First-principles data

Ga₆AuY (P4/mmm, tetragonal) was studied in r²SCAN, where its cell volume V equals 152.9 Å³ and its number of formula units Z equals 1.
Within r²SCAN, cadmium metaborate (CdB₂O₄) (P2₁/c, monoclinic) is found to have a unit-cell volume of 148.4 Å³ and a number of atoms in the cell of 14.
Within PET-OMat-S (machine-learned potential), ordered Sn₁.₅Si₀.₅Pb (Cm, monoclinic) is found to have a conventional cell volume (12 atoms) of 427.5 Å³.
Within r²SCAN, AlInO₃ (R3c, rhombohedral) is found to have a unit cell volume (hexagonal axes, Z = 6) of 305.2 Å³.
RuOI₂ (Immm, orthorhombic) was studied in optB88-vdW, where its unit cell volume equals 203.1 Å³ and its number of atoms in the cell equals 8.
Ta₄HfGe₃B (Cmcm, orthorhombic) was studied in GGA-PBE, where its volume of the unit cell equals 567.4 Å³ and its number of formula units Z equals 4.
Within MACE-MPA-0 (machine-learned potential), Cu₂AlTi (P4/nmm, tetragonal) is found to have a conventional cell volume of 111.2 Å³ and a number of atoms in the cell of 8.
PdAu (Imma) was studied in MACE-MPA-0 (machine-learned potential), where its unit cell volume equals 267.1 Å³ and its number of formula units Z equals 8.
Fe2Al2Si3 (C2/m) was studied in r²SCAN, where its conventional cell volume (Z = 4) equals 380.8 Å³.
Within PET-OMAD-S (machine-learned potential), GaIn₅N₆ (P3m1, trigonal) is found to have a volume of the conventional unit cell (Z = 1) of 178.2 Å³.
Ca₂AsCl (P4/mmm, tetragonal) was studied in WC, where its conventional cell volume equals 99.11 Å³ and its number of atoms in the cell equals 4.
smithsonite (zinc carbonate) was studied in RPBE, where its unit cell volume (hexagonal axes, 30 atoms) equals 305.2 Å³ and its volume per atom equals 10.17 Å³.
Within HSEsol, Fe₁₄Y₂B (P4₂/mnm, tetragonal) is found to have a conventional cell volume (68 atoms) of 925.5 Å³ and a volume per atom of 13.61 Å³.
Within optB88-vdW, stolzite (PWO) is found to have a unit-cell volume (Z = 4) of 367.0 Å³.
Within SCAN, PdRuYLa (F4̄3m, cubic) is found to have a unit-cell volume of 346.7 Å³ and a number of formula units Z of 4.
Hf₂Si₅C₇ (R3m, rhombohedral) was studied in PET-OMat-S (machine-learned potential), where its conventional cell volume (hexagonal axes, 42 atoms) equals 507.1 Å³.
FeMn₅Si₂ (P4̄m2, tetragonal) was studied in r²SCAN, where its unit cell volume (8 atoms) equals 94.88 Å³ and its volume per atom equals 11.86 Å³.
Within r²SCAN, zinc blende magnesium sulfide is found to have a unit cell volume of 182.1 Å³ and a number of atoms in the cell of 8.
Within r²SCAN, NiGaLa₂B₂N₂ (P4̄m2, tetragonal) is found to have a unit-cell volume of 109.3 Å³ and a number of formula units Z of 1.
Within r²SCAN+rVV10, RhBa₈As₃I₄ (R3̄m, rhombohedral) is found to have a cell volume (hexagonal axes, Z = 3) of 1927 Å³.
Within PBEsol+D3(BJ), GaInAs₂ (Cm, monoclinic) is found to have a unit-cell volume of 393.6 Å³ and a number of formula units Z of 4.
Ga₂Ti₃Zr₃P (P6̄2m, hexagonal) was studied in r²SCAN+SOC, where its unit cell volume (9 atoms) equals 160.3 Å³.
Pb2SSe (P4mm) was studied in rVV10, where its cell volume V (4 atoms) equals 116.0 Å³ and its volume per atom equals 29.00 Å³.
MoAgO₃ (Pm3̄m, cubic) was studied in GGA-PBEsol, where its conventional cell volume (Z = 1) equals 58.15 Å³.